{"compound": "tetragonal MnBaSb2", "space_group": "I4/mmm, No. 139", "method": "HSEsol", "net magnetic moment [μB per formula unit]": 0.00}
{"compound": "orthorhombic MgCaBaTe3", "space_group": "Cmcm, No. 63", "method": "r²SCAN", "magnetic moment [μB per formula unit]": 0.00}
{"compound": "Ni6GaGe2", "space_group": "P-62m", "method": "r²SCAN", "magnetic moment per formula unit [μB]": 0.00}
{"compound": "tetragonal Zn4PdTi3", "space_group": "P4/mmm, No. 123", "method": "r²SCAN", "total magnetic moment per formula unit [μB]": 0.00}
{"compound": "cubic Ir3Mn", "space_group": "Pm-3m, No. 221", "method": "GGA-PBEsol", "remark": "other calculations of this phase find no net moment", "total magnetic moment per formula unit [μB]": 2.01}
{"compound": "CrRuIrGa", "space_group": "R3m", "method": "r²SCAN", "total magnetic moment per formula unit [μB]": 0.00}
{"compound": "FeNb3N3", "space_group": "Pmma", "method": "r²SCAN", "total magnetic moment per formula unit [μB]": 0.00}
{"compound": "monoclinic Mo2PtCuS6", "space_group": "P2/m, No. 10", "method": "r²SCAN+rVV10", "magnetic moment [μB/formula unit]": 0.00}
{"compound": "hexagonal Ti2GeN", "space_group": "P63/mmc, No. 194", "method": "r²SCAN", "total spin moment [μB per formula unit]": 0.00}
{"compound": "triclinic Sc2Y2Te3Se2S2", "space_group": "P-1, No. 2", "method": "r²SCAN", "total spin moment [μB/formula unit]": 0.00}
{"compound": "monoclinic ZnCuP4O12", "space_group": "C2/c, No. 15", "method": "r²SCAN", "magnetic moment [μB per formula unit]": 0.00}
{"compound": "trigonal germanium ditelluride (GeTe2)", "space_group": "P-3m1, No. 164", "method": "GGA-PBEsol", "net magnetic moment [μB per formula unit]": 0.00}
{"compound": "tetragonal BeWSi10C12", "space_group": "P-42m, No. 111", "method": "r²SCAN", "total magnetic moment [μB/formula unit]": 0.00}
{"compound": "tetragonal SnVRh2", "space_group": "I4/mmm, No. 139", "method": "r²SCAN0", "remark": "in its own antiferromagnetic order", "magnetic moment [μB/formula unit]": 0.00}
{"compound": "tetragonal NiPt3Fe4", "space_group": "P4/mmm, No. 123", "method": "r²SCAN", "remark": "another spin order may be lower", "total magnetic moment [μB/formula unit]": 14.31}
{"compound": "wolframite nickel(II) tungstate", "method": "sX-LDA", "remark": "other calculations of this phase find no net moment", "total magnetic moment [μB/formula unit]": 2.00}
{"compound": "tetragonal PtThSi3", "space_group": "I4mm, No. 107", "method": "r²SCAN", "total magnetic moment per formula unit [μ_B]": 0.00}
{"compound": "orthorhombic NiPt6CoMn", "space_group": "Fmm2, No. 42", "method": "r²SCAN", "remark": "another spin order may be lower", "net magnetic moment [μB per formula unit]": 8.26}
{"compound": "rhombohedral B6TeO12", "space_group": "R-3, No. 148", "method": "r²SCAN", "net moment per formula unit [μB]": 0.00}
{"compound": "Mn3Co3Sn2", "space_group": "P-4m2", "method": "rSCAN", "remark": "another spin order may be lower", "net magnetic moment [μB per formula unit]": 15.00}
{"compound": "trigonal barium metaniobate (BaNb2O6)", "space_group": "P-3, No. 147", "method": "r²SCAN", "magnetic moment [μB/formula unit]": 0.00}
{"compound": "RhCoPt2", "space_group": "C2/m", "method": "GGA-PBE", "remark": "another spin order may be lower", "magnetic moment [μB per formula unit]": 3.09}
{"compound": "monoclinic Bi2PtNiO8", "space_group": "P2/m, No. 10", "method": "optPBE-vdW", "remark": "other calculations of this phase find no net moment", "total spin moment per formula unit [μB]": 1.29}
{"compound": "monoclinic YCaBaKTe4", "space_group": "P2/m, No. 10", "method": "r²SCAN+rVV10", "total spin moment [μB per formula unit]": 0.00}
{"compound": "orthorhombic MgBa2Cl6", "space_group": "P212121, No. 19", "method": "r²SCAN+rVV10", "total magnetic moment [μB/formula unit]": 0.00}
{"compound": "cubic SnIr2Mn", "space_group": "Fm-3m, No. 225", "method": "WC", "remark": "another spin order may be lower", "total magnetic moment per formula unit [μB]": 4.90}
{"compound": "tetragonal RuLaSrO4", "space_group": "I4mm, No. 107", "method": "r²SCAN", "remark": "the magnetic order is undecided", "magnetic moment [μB/formula unit]": 1.00}
{"compound": "Sr8MnGe", "space_group": "P63/mmc", "method": "r²SCAN", "net magnetic moment [μB per formula unit]": 0.00}
{"compound": "orthorhombic RbGe3As3", "space_group": "Pnma, No. 62", "method": "HSE", "total magnetic moment [μB per formula unit]": 0.00}
{"compound": "Co2MnO6", "space_group": "C2/m", "method": "r²SCAN", "magnetic moment [μB/formula unit]": 0.00}
{"compound": "monoclinic MoSc3N4", "space_group": "P2/c, No. 13", "method": "r²SCAN", "total magnetic moment per formula unit [μB]": 0.00}
{"compound": "orthorhombic ScTe5", "space_group": "Cmcm, No. 63", "method": "r²SCAN+rVV10", "net moment [μB/formula unit]": 0.00}